{"formula": "vanadium titanium oxide V2Ti2O7", "sg": "#12", "xc": "GGA-PBEsol", "remark": "other calculations of this phase find no net moment", "magnetic moment [μB per formula unit]": 4.00}
{"formula": "Cu6HfO8", "sg": "Fm-3m", "xc": "r²SCAN+U", "magnetic moment [μB per formula unit]": 0.00}
{"formula": "Bi2Ti2O7", "sg": "Fd-3m", "xc": "r2SCAN meta-GGA", "magnetic moment [μB per formula unit]": 0.00}
{"formula": "RbGaTe2", "sg": "I4/mcm", "xc": "r²SCAN+rVV10", "magnetic moment [μB per formula unit]": 0.00}
{"formula": "intermetallic TiMnCoPt", "sg": "#47", "xc": "GGA-PBEsol", "magnetic moment [μB per formula unit]": 3.41}
{"formula": "beryllium titanium nitride BeTiN2", "sg": "#156", "xc": "GGA-PBE", "magnetic moment [μB per formula unit]": 0.00}
{"formula": "iron nickel boride FeNi3B4", "sg": "#25", "xc": "DFT-LDA", "remark": "another spin order may be lower", "magnetic moment [μB per formula unit]": 0.80}
{"formula": "Mn3Fe3Pb2", "sg": "P-6m2", "xc": "DFT-LDA", "remark": "another spin order may be lower", "magnetic moment [μB per formula unit]": 10.72}
{"formula": "intermetallic FePd4", "sg": "#166", "xc": "optB88-vdW", "remark": "another spin order may be lower", "magnetic moment [μB per formula unit]": 3.93}
{"formula": "NiAuS2", "sg": "P63/mmc", "xc": "r2SCAN meta-GGA", "magnetic moment [μB per formula unit]": 0.00}
{"formula": "InTaO3", "sg": "C2/m", "xc": "r2SCAN meta-GGA", "magnetic moment [μB per formula unit]": 0.00}
{"formula": "Cu6Au3Be2Zn4", "sg": "C2/m", "xc": "r2SCAN meta-GGA", "magnetic moment [μB per formula unit]": 0.00}
{"formula": "intermetallic ZrCrRu2", "sg": "#123", "xc": "RPBE", "remark": "another spin order may be lower", "magnetic moment [μB per formula unit]": 2.28}
{"formula": "magnesium scandium manganese sulfide Mg2Sc2MnS6", "sg": "#12", "xc": "HSE06 hybrid DFT", "remark": "other calculations of this phase find no net moment", "magnetic moment [μB per formula unit]": 5.00}
{"formula": "scandium germanide ScGe3", "sg": "#63", "xc": "r2SCAN meta-GGA", "magnetic moment [μB per formula unit]": 0.00}
{"formula": "intermetallic NbFeIrAl", "sg": "#216", "xc": "r2SCAN meta-GGA", "remark": "other calculations of this phase find no net moment", "magnetic moment [μB per formula unit]": 0.99}
{"formula": "intermetallic Cr2Rh3Pt4", "sg": "#12", "xc": "r2SCAN meta-GGA", "remark": "not the ground state; doubtful", "magnetic moment [μB per formula unit]": 3.66}
{"formula": "Cu3SiO4", "sg": "#67", "xc": "r2SCAN meta-GGA", "magnetic moment [μB per formula unit]": 0.00}
{"formula": "Nb2WMoO8", "sg": "C2/m", "xc": "RPBE+U", "remark": "another spin order may be lower", "magnetic moment [μB per formula unit]": 1.58}
{"formula": "intermetallic FeCo4Ga5", "sg": "#123", "xc": "GGA-PBEsol", "magnetic moment [μB per formula unit]": 0.15}
{"formula": "rubidium trifluorocadmate", "sg": "#221", "xc": "r²SCAN+rVV10", "magnetic moment [μB per formula unit]": 0.00}
{"formula": "intermetallic NbAl2Mn3", "sg": "#123", "xc": "HSE06 hybrid DFT", "remark": "another spin order may be lower", "magnetic moment [μB per formula unit]": 8.89}
{"formula": "LaBi3Ni4O12", "sg": "P1", "xc": "r²SCANh", "magnetic moment [μB per formula unit]": 0.00}
{"formula": "molybdenum vanadium selenide MoV3Se8", "sg": "#12", "xc": "DFT-LDA", "remark": "another spin order may be lower", "magnetic moment [μB per formula unit]": 2.90}
{"formula": "intermetallic OsMn2Al3", "sg": "#123", "xc": "GGA-PBEsol", "remark": "another spin order may be lower", "magnetic moment [μB per formula unit]": 4.28}
{"formula": "titanium vanadium antimonide TiVSb4", "sg": "#10", "xc": "r2SCAN meta-GGA", "remark": "the magnetic order is undecided", "magnetic moment [μB per formula unit]": 3.89}
{"formula": "gallium monotelluride", "sg": "#160", "xc": "HSE06+D3", "magnetic moment [μB per formula unit]": 0.00}
{"formula": "KSbTe2", "sg": "#227", "xc": "r2SCAN meta-GGA", "magnetic moment [μB per formula unit]": 0.00}
{"formula": "CrCoAs2", "sg": "Pmc21", "xc": "GGA-PBE", "remark": "another spin order may be lower", "magnetic moment [μB per formula unit]": 1.63}
{"formula": "Cs2AuPS4", "sg": "Pbcm", "xc": "r2SCAN meta-GGA", "magnetic moment [μB per formula unit]": 0.00}
{"formula": "intermetallic MnCu14Au", "sg": "#38", "xc": "r2SCAN meta-GGA", "magnetic moment [μB per formula unit]": 0.00}
{"formula": "SrNiO3", "sg": "C2/c", "xc": "rev-vdW-DF2", "magnetic moment [μB per formula unit]": 0.00}